formula, space group, case, functional, remark, result
Sr₃Zn₂P₄, "C2/m, No. 12", conduction-band electrons, r²SCAN + spin-orbit coupling, "The undoped crystal's own electrons and holes change the coefficient by 10 μV/K or more up to 10²⁰ per cm³ at 300 K, up to 10²⁰ at 600 K and up to 10²⁰ at 900 K, and the second set's often at heavier doping and lower temperature too. Those values hang on the overlap, and on giving electrons and holes the same relaxation time. r2SCAN can close a real gap. HSE06 gives these bands a gap of 0.26 eV", highest power factor over relaxation time (300 K) 3.8 ×10¹⁰ W/(m K² s); highest power factor over relaxation time (600 K) 8.1 ×10¹⁰ W/(m K² s); highest power factor over relaxation time (900 K) 12 ×10¹⁰ W/(m K² s)
Si₀.₃₆₄Sn₀.₆₃₆Se₂, "P3̄m1, No. 164", random solid solution, r²SCAN+rVV10, -, energy of formation -0.40 eV per atom